Calculated properties

We ran PBEsol on NiAu2Ag3Pd6In3 (Cm) and found that its magnetic moment is 0.37 μB per formula unit.